Q: What does r2SCAN give for Cs2TlSrBr5 in P21/m?
A: The unit cell volume is 724.5 Å³, the number of atoms in the cell is 18 and the volume per atom is 40.25 Å³.

Task: estimate the r²SCAN+D3(BJ)-ATM result for GaAl2B5N8 in P3m1.
Answer: unit cell volume 175.1 Å³ and number of formula units Z 1

Q: What does LDA give for In2BiSbSe4 in P2/m?
A: The unit cell volume is 208.0 Å³ and the number of atoms in the cell is 8.

Q: What does PBEsol give for La2Ag4TlCd in P4/mmm?
A: The unit cell volume is 180.8 Å³ and the number of formula units Z is 1.

Task: estimate the PET-OMAD-S+D3(BJ) (machine-learned potential) result for half-Heusler lithium zinc phosphide.
Answer: unit cell volume (12 atoms) 174.2 Å³ and volume per atom 14.52 Å³

Q: What does r2SCAN give for Li4O(O2) in Fddd?
A: The unit cell volume is 464.2 Å³ and the number of atoms in the cell is 56.

Q: What does r2SCAN give for Ga4N3P in Cm?
A: The unit cell volume is 214.0 Å³, the number of formula units Z is 2 and the volume per atom is 13.38 Å³.

Task: estimate the r²SCAN+rVV10 result for Ba2CdAs2 in Cmc21.
Answer: unit cell volume 645.0 Å³ and number of atoms in the cell 20

Q: What does r2SCAN give for Li2AuGe in F-43m?
A: The unit cell volume is 235.1 Å³ and the number of atoms in the cell is 16.

Task: estimate the r2SCAN result for Cr3Ge in Pm-3m.
Answer: unit cell volume 48.04 Å³ and number of formula units Z 1

Task: estimate the HSEsol result for Cs8Ta8Si8TeS39 in P1.
Answer: unit cell volume 1659 Å³, number of formula units Z 1 and volume per atom 25.92 Å³

Task: estimate the r2SCAN result for Ti2Ni9Pt in P4/mmm.
Answer: unit cell volume (Z = 1) 138.4 Å³ and volume per atom 11.53 Å³

Q: What does r2SCAN give for Li2MgVH6 in R3?
A: The unit cell volume (hexagonal axes, 30 atoms) is 267.0 Å³.

Q: What does SCAN+rVV10 give for CuAuCdSiTe4 in I-4?
A: The unit cell volume is 453.2 Å³ and the number of formula units Z is 2.

Task: estimate the vdW-DF-cx result for NiSBr in Pmmn.
Answer: unit cell volume (Z = 2) 114.2 Å³ and volume per atom 19.04 Å³

Task: estimate the rigid-ion Morse (force field) result for ZnAl2O4 spinel in Fd-3m.
Answer: unit cell volume 522.0 Å³, number of atoms in the cell 56 and volume per atom 9.322 Å³

Task: estimate the PBE+D3(BJ) result for BiSb3Se2Te4 in Cm.
Answer: unit cell volume (Z = 2) 604.2 Å³ and volume per atom 30.21 Å³

Q: What does r2SCAN give for KCu4Te5 in Immm?
A: The unit cell volume is 1103 Å³ and the number of formula units Z is 4.

Q: What does GFN1-xTB (tight binding) give for WMo2S3Se3 in Cm (remark: doubtful: it relaxed to a cell whose proportions differ from the given one's by over 8%)?
A: The unit cell volume (18 atoms) is 330.9 Å³ and the volume per atom is 18.38 Å³.

Task: estimate the PBEsol result for MgY2Se3 in I4/mmm.
Answer: unit cell volume (12 atoms) 267.5 Å³

Task: estimate the HSE06+D3(BJ) result for TaNbO2I6 in Cm.
Answer: unit cell volume (20 atoms) 587.2 Å³ and volume per atom 29.36 Å³

Task: estimate the PET-OMat-S+D3(BJ) (machine-learned potential) result for K2HgCl4 in C2/m.
Answer: unit cell volume (Z = 2) 401.6 Å³

Q: What does PET-OMat-S+D3(BJ) (machine-learned potential) give for SC16 gallium monoarsenide?
A: The unit cell volume is 336.0 Å³ and the number of atoms in the cell is 16.

Task: estimate the PBEsol result for Hf9CdSn2 in P4/mmm.
Answer: unit cell volume (Z = 1) 249.1 Å³

Q: What does r2SCAN give for VFe5 in Cmmm (remark: doubtful)?
A: The unit cell volume (12 atoms) is 142.5 Å³ and the volume per atom is 11.87 Å³.

Task: estimate the r2SCAN result for YAlSi in Cmcm.
Answer: unit cell volume (Z = 4) 235.1 Å³

Task: estimate the r²SCAN+rVV10 result for In5Se8 in P-42m.
Answer: unit cell volume (13 atoms) 384.0 Å³

Task: estimate the r²SCAN+U+rVV10 result for tetragonal cupric chromite in I41/amd.
Answer: unit cell volume 282.8 Å³ and number of formula units Z 4

Task: estimate the MACE-MPA-0 (machine-learned potential) result for SnOS in P213.
Answer: unit cell volume 191.6 Å³ and number of formula units Z 4

Task: estimate the r²SCAN+rVV10 result for manganese dibromide in Pnnm.
Answer: unit cell volume (Z = 2) 154.3 Å³ and volume per atom 25.72 Å³

Task: estimate the r²SCAN+rVV10 result for Mg8Mn2Ge5 in I4/m.
Answer: unit cell volume 618.6 Å³, number of formula units Z 2 and volume per atom 20.62 Å³

Task: estimate the HSE06 result for CdAlSbS in R3m.
Answer: unit cell volume (hexagonal axes) 328.2 Å³, number of formula units Z 3 and volume per atom 27.35 Å³